r2SCAN meta-GGA predicts that MgAmSi2O6 (C2/c, #15) has a distance to the convex hull of 28 meV/atom, an atomization energy per atom of 6.09 eV per atom, a volumetric mass density of 5.96 g/cm^3 and a heat of formation with spin-orbit effects included of -3.025 eV per atom. r²SCAN+rVV10 predicts that BaBi2Te4 (Cmcm, #63) has a distance to the convex hull of 50 meV/atom, an atomization energy per atom of 3.22 eV per atom, a volumetric mass density of 6.82 g/cm^3 and a heat of formation with spin-orbit effects included of -0.678 eV per atom.